Calculated properties

Compound, Symmetry, Method, net magnetization [μB per atom]
Cd2Te3I2Br2, #11, r2SCAN+D4, 0.00